Computed values

formula  symmetry  theory  remark  result
Pb2BiInS5  Cmc21  hybrid DFT (HSE06)  -  volume of the conventional unit cell 923.3 Å³; number of atoms in the cell 36
Rb2Sr2NpO6  No. 12  r2SCAN+U  -  unit cell volume (22 atoms) 440.9 Å³
NbMo  P21/m  DFT-PBEsol  -  unit cell volume 65.17 Å³; number of atoms in the cell 4
Mn3Ni12Ga  No. 123  DFT (r2SCAN)  -  unit-cell volume (16 atoms) 178.2 Å³
KCdCO3H  P-6m2  DFT (r2SCAN)  -  cell volume V (7 atoms) 93.58 Å³
ferroelectric LiNbO3  R3c  rev-vdW-DF2  -  unit cell volume (hexagonal axes, Z = 6) 319.5 Å³
1T-palladium diselenide  No. 164  vdW-DF-C09  -  cell volume V 59.65 Å³; number of formula units Z 1
Be4SiN4  Cmcm  DFT-PBE  -  unit cell volume (36 atoms) 269.3 Å³
rutile vanadium(IV) oxide  No. 136  PBEsol+U  doubtful: the run may have ended in a false, metastable or unconverged electronic or spin state  volume of the unit cell 59.15 Å³; number of formula units Z 2; volume per atom 9.859 Å³
CdPt4Zn3  No. 139  DFT (r2SCAN)  -  conventional cell volume 239.4 Å³; number of formula units Z 2
SnHg4S2Te3  No. 8  r2SCAN-L  -  unit cell volume (Z = 2) 589.5 Å³
Li6In5Ga  No. 156  SevenNet-0 (machine-learned potential)  -  cell volume 237.8 Å³; number of atoms in the cell 12
Bi2S2Se  No. 71  DFT (LDA)  -  volume of the unit cell 287.4 Å³; number of formula units Z 2
YRhNiB2C  No. 119  DFT (r2SCAN)  -  unit cell volume (Z = 2) 137.4 Å³
Sr2RuFeO6  No. 12  DFT (r2SCAN)  -  volume of the unit cell 242.4 Å³; number of formula units Z 2
Sc5In3N8  No. 47  hybrid DFT (HSE06)  -  unit cell volume 188.4 Å³; number of formula units Z 1